DFT results

- MoS2 in P6_3/mmc, No. 194: LDA cell volume 101.9 Å³, number of atoms in the cell 6
- Ga3AgAs2Te2 in P-4m2, No. 115: optB88-vdW unit cell volume 225.0 Å³, number of atoms in the cell 8
- ScRuFe2O6 in R3: PET-OMat-S (machine-learned potential) unit cell volume (hexagonal axes) 330.6 Å³, number of formula units Z 3
- Cu4Cs2ClF11 in Pnn2, No. 34: r²SCAN conventional cell volume (36 atoms) 562.3 Å³, volume per atom 15.62 Å³
- Ti2InSi in P4/mmm: WC unit cell volume 65.82 Å³, number of atoms in the cell 4
- double perovskite WMnBa2O6: HSE12s (remark: not the ground state) volume of the unit cell 547.0 Å³, number of atoms in the cell 40
- RhSiSb in C2/m, No. 12: r2SCAN+rVV10 cell volume (60 atoms) 1159 Å³
- La6Bi3PS2 in C2/m: r²SCAN cell volume V 752.6 Å³, number of formula units Z 2
- Cu3Er3Sb4 in I-43d, No. 220: r2SCANh conventional cell volume (Z = 4) 852.0 Å³
- Nb6PdRh in Pm-3: PBEsol unit cell volume (Z = 1) 133.9 Å³
- Hf5In2O13 in P1, No. 1: PBE volume of the conventional unit cell (Z = 1) 238.4 Å³
- CaSr2GeN in P4/mmm, No. 123: r2SCAN+rVV10 unit cell volume (Z = 1) 126.3 Å³
- Sn3SSe5 in Cm, No. 8: PBE+D3(BJ) cell volume V 449.7 Å³, number of formula units Z 2
- YLa5O9 in R3, No. 146: PBE unit cell volume (hexagonal axes) 728.8 Å³, number of formula units Z 3, volume per atom 16.20 Å³
- ZnIn2PbAs4 in I-42m: LDA volume of the conventional unit cell (Z = 2) 420.8 Å³
- Na2Zn3(SeO3)4 in C2/c: optB88-vdW unit cell volume (84 atoms) 1203 Å³
- NiMoB2 in Pnma, No. 62: PBEsol unit-cell volume (16 atoms) 146.0 Å³
- MgTeSe in P213: r2SCAN+rVV10 unit cell volume (Z = 4) 306.6 Å³, volume per atom 25.55 Å³
- Zr4CN3 in R-3m, No. 166: SevenNet-0 (machine-learned potential) unit cell volume (hexagonal axes, Z = 3) 300.0 Å³, volume per atom 12.50 Å³
- AlCo2Zr2 in P4/mbm, No. 127: r2SCAN+rVV10 unit cell volume (Z = 2) 157.8 Å³
- AlSi5B23 in Cm, No. 8: r2SCAN+rVV10 conventional cell volume (Z = 2) 562.6 Å³
- Ti2FeN in R-3m: optB88-vdW volume of the conventional unit cell (hexagonal axes) 140.0 Å³, number of formula units Z 3, volume per atom 11.67 Å³
- Li3Cs3P2 in R-3m, No. 166: SCAN+rVV10 unit-cell volume (hexagonal axes) 753.2 Å³, number of formula units Z 3
- CsRbK4O3 in Ama2: r²SCAN volume of the conventional unit cell 816.5 Å³, number of formula units Z 4